Computed values

When the Mössbauer hyperfine parameters of 121Sb in RbSb (P2₁/c) is calculated with r2SCAN+rVV10, the average isomer shift relative to InSb is -0.42 mm/s.
We ran r2SCAN shifted to the HSE06 gap on Cs₂UAs₂O₉ (Pmmn) and found that its refractive index n along [100] at λ = 589 nm is 1.68, its refractive index n along [010] at λ = 589 nm is 1.66 and its RI at 589 nm (along c) is 1.73.
When ReB2-type RuB₂ (P6₃/mmc) is calculated with DFT (PBEsol), the ΔEf is -0.3 eV atom⁻¹.
When Y6CAs2 (P21/c) is calculated with r2SCAN meta-GGA (remark: metallic, and in good metals electrons carry most of the heat), the B/G is 1.58, the longitudinal sound velocity is 4.80 km/s, the transverse sound velocity is 2.81 km/s, the average sound velocity is 3.12 km/s, the θD is 318 K and the theoretical minimum κL is 0.68 W/m-K.
We ran r2SCAN meta-GGA on Ta₇Fe₃B₈ (P6/mmm) and found that its partial DOS of Ta 5d states at EF per eV and Ta atom is 0.29, its partial DOS of Fe 3d states at EF per eV and Fe atom is 0.46 and its partial DOS of B 2p states at EF per eV and B atom is 0.073.
When CuFeCoSnGe (Pmma) (↑↑ spin arrangement) is calculated with DFT (PBEsol), the highest spin moment of any atom is 1.383 μB, the electronic density of states near the Fermi level (within about 0.4 eV) is 0.719 states/eV per atom and the spin polarization around the Fermi energy is -15.18 %.
When Ba₂RuAuN (P4/mmm) is calculated with r2SCAN+rVV10, the elastic constant C11 is 110 GPa, the elastic constant C12 is 27.9 GPa, the elastic constant C13 is 28.2 GPa, the elastic constant C33 is 299 GPa, the elastic constant C44 is 17.0 GPa and the elastic constant C66 is 18.3 GPa.
When the Mössbauer hyperfine parameters of 119Sn in CaAg₆Sn₆ (Immm) is calculated with r2SCAN meta-GGA, the average Mössbauer isomer shift (IS) referenced to CaSnO₃ or SnO₂ is 2.44 mm/s.
When Ca₄MnSe₅ (I4̄) is calculated with r2SCAN+rVV10, the bulk modulus K is 39 GPa.
We ran r2SCAN meta-GGA on Hf₂TiO₆ (P4₂/mnm) and found that its absolute value of the nuclear quadrupole coupling constant of titanium is 11.6 MHz and its highest ν_NQR(Ti) is 2.44 MHz.
When MgInSiN₃ (P2₁) is calculated with r2SCAN meta-GGA, the computed direct band gap is 2.87 eV.
When monolayer tungsten disulfide stacked on monolayer MoSi₂N₄ is calculated with HSE06 with r2SCAN's spin-orbit shift, the computed energy gap of the bottom layer is 2.396 eV and the computed energy gap of the top layer is 2.044 eV.
When Fm-3m NaBr(100) on P-4m2 AlInAs2(001) [zincblende (100)] is calculated with r2SCAN+rVV10, the ideal work of separation is 0.48 J/m², the shortest distance across the interface is 3.05 angstrom and the interface dipole is -1.01 eV.
We ran r2SCAN + spin-orbit coupling on Na₃Cu₃P₂ (R3̄m) and found that its valence-band spin-splitting energy is 0.00 meV, its k-linear spin-splitting coefficient of the valence band is 0.00 eV Å, its CB spin splitting is 0.00 meV and its linear spin-splitting coefficient of the conduction band is 0.00 eV Å.
When Fr₂NiSe₂ (Immm) is calculated with r2SCAN+rVV10, the CBM effective mass is 1.60 m_0.
When tantalum nitride (101̄1) (P6̄2m) grown on orthorhombic zirconium digermanide (010) is calculated with r2SCAN+rVV10, the shortest distance across the interface is 2.22 angstrom.
When Zr₃Pd₄Ge₄ (Immm) is calculated with r2SCAN meta-GGA, the bulk modulus K is 160 GPa.
We ran r2SCAN meta-GGA on Mg₅ZnO₆ (C2/m) and found that its electron Fröhlich parameter αe is 1.70, its polaron binding energy for electrons is 144 meV, its electron polaron effective mass is 0.49 m_0, its hole Fröhlich coupling constant is 3.71, its Eb (hole polaron) is 325 meV and its hole effective mass including the polaron correction is 4.5 m_0.
We ran r2SCAN + spin-orbit coupling on Cs2MnF5 (P4/mmm) and found that its manganese orbital moment m_orb for S ∥ c is -0.026 μB.
We ran r2SCAN+U+rVV10 on KHgCoCl₆ (C2) and found that its dNN(Co–Cl) is 2.15 angstrom, its dNN(Hg–Cl) is 2.29 angstrom and its dNN(K–Cl) is 3.18 angstrom.
We ran r2SCAN meta-GGA on OsAl2 (I4/mmm) and found that its 5d orbital population per Os atom (occupied states) is 7.3, its Os 5d-band center vs. VBM (occupied states) is -3.13 eV, its 3p orbital population per Al atom (occupied states) is 2.2 and its Al 3p-band center vs. VBM (occupied states) is -4.57 eV.
We ran phonons alone in r2SCAN, at 300 K on Li₂Pt₂As (C2/c) and found that its electron MFP at 300 K from r²SCAN is 18.6 nm.
We ran r2SCAN + spin-orbit coupling on Ta6WFe (I4/mmm) and found that its μ_orb of Fe (spins ∥ [1 1̄ 0]) is 0.057 μB and its iron orbital moment m_orb for S ∥ c is 0.065 μB.
We ran r2SCAN meta-GGA on ZrV6P4 (P-6m2) and found that its imaginary part of the dielectric constant due to interband transitions at 3 eV is 15 and its imaginary part of the dielectric constant due to interband transitions at 5 eV is 10.